DFT results

- InGe2Se2Br3 (space group R3m): r2SCAN+rVV10 unit cell volume (hexagonal axes, Z = 3) 649.9 Å³
- AuI (space group Cmcm): r2SCAN+D4 unit cell volume (8 atoms) 276.9 Å³, volume per atom 34.61 Å³
- NbTa5IrPt (space group Pmm2): PET-MAD-S 1.6 (machine-learned potential) cell volume (8 atoms) 135.3 Å³, volume per atom 16.91 Å³
- Sn2Pb3Si3 (space group Cmm2): PET-MAD-S 1.6 (machine-learned potential) volume of the conventional unit cell (16 atoms) 496.9 Å³, volume per atom 31.06 Å³
- Ti3AuN (space group P63/mmc): SCAN+rVV10 cell volume (Z = 2) 137.3 Å³, volume per atom 13.73 Å³
- NaAlF4 (space group P2_1/c): DFT (r2SCAN) cell volume V (12 atoms) 136.8 Å³
- Sr3ZnPtO6 (space group R-3c): DFT (r2SCAN) unit cell volume (hexagonal axes) 897.6 Å³, number of atoms in the cell 66
- Ba2MnI2F4 (space group I4/mmm): r2SCAN+rVV10 cell volume V (18 atoms) 455.0 Å³